Simulation summary

Cu3RhLa2As4 (P-4m2) | DFT-r2SCAN | R at λ = 450 nm: 47 % | R at λ = 550 nm: 50 % | R at λ = 633 nm: 50 % | R at λ = 650 nm: 50 %